Simulation summary

SevenNet-l3i5 (machine-learned potential) predicts that CuBiTe2 in P3m1 has a conventional cell volume (Z = 1) of 132.3 Å³.
BEEF-vdW predicts that orthorhombic SmAlO3 has a cell volume (20 atoms) of 216.2 Å³.
DFT (PBE) predicts that TmFeB4 in Pbam has a unit cell volume of 221.0 Å³, a number of atoms in the cell of 24 and a volume per atom of 9.210 Å³.
DFT (PBE) predicts that GeO2 in Fddd has a volume of the conventional unit cell (Z = 16) of 824.0 Å³ and a volume per atom of 17.17 Å³.
r2SCAN+D3(BJ) gives BaSn2O3 in C2/c a unit cell volume (24 atoms) of 492.8 Å³.
DFT (PBEsol) gives Li2AgSb in Amm2 a conventional cell volume of 189.2 Å³, a number of formula units Z of 2 and a volume per atom of 23.64 Å³.
rev-vdW-DF2 predicts that Ni3Sn-type LaAl3 in P63/mmc has a conventional cell volume of 177.2 Å³ and a number of atoms in the cell of 8.
DFT (PBE) predicts that InAlPAs in Pmm2 has a volume of the conventional unit cell of 99.33 Å³, a number of atoms in the cell of 4 and a volume per atom of 24.83 Å³.
PET-OMAD-S (machine-learned potential) predicts that PdB in Cmcm has a unit-cell volume of 82.31 Å³ and a number of atoms in the cell of 8.
r2SCAN meta-GGA gives Rh5Cd2SiB2 in P4/mbm a volume of the conventional unit cell of 257.4 Å³, a number of formula units Z of 2 and a volume per atom of 12.87 Å³.
AM05 gives Co in Fm-3m a unit cell volume of 41.29 Å³ and a number of atoms in the cell of 4.
r2SCAN+SOC gives Ca2Cu2PAs in P-6m2 a cell volume V of 114.5 Å³, a number of formula units Z of 1 and a volume per atom of 19.09 Å³.